DFT results

crystal	symmetry	theory	result
trigonal Ge2Te3	P-31m	DFT-LDA	cell volume V 275.0 Å³; number of atoms in the cell 10
triclinic AlAgP2SeS5	P1	rev-vdW-DF2	cell volume V 207.0 Å³; number of formula units Z 1; volume per atom 20.70 Å³